Simulation summary

With HSE06, we obtain for Mg on Cu's site in Cu2CdSiSe3S [Cm] (remark: further charges may be stable) a charge-state transition level (+/0) referenced to the VBM of 1.66 eV and a charge-state transition level (+/0) under the CBM of 0.02 eV. With r²SCAN, we obtain for Y3O2F5 [Pnma] (at 300 K) a phonon frequency below which 50% of the heat is carried for a grain size of 100 nm of 83 1/cm and a phonon frequency below which 90% of the heat is carried for a grain size of 100 nm of 201 1/cm. With r²SCAN, we obtain for monoclinic HfZr2Ni2Pd2As4 [Pm, no. 6] a number of electrons in occupied 4d states per Pd atom of 9.2, an occupied Pd 4d band centre relative to EF of -3.71 eV, a number of electrons in occupied 4s states per As atom of 1.5, an occupied As 4s band centre relative to EF of -12.21 eV, a number of electrons in occupied 4p states per As atom of 3.8 and an occupied As 4p band centre relative to EF of -4.32 eV. With r2SCAN+rVV10, we obtain for cubic V3Si(100) on PbFCl-type LaSF(001) (remark: this method failed a lab check: work of separation) an ideal work of separation of 1.50 J/m^2.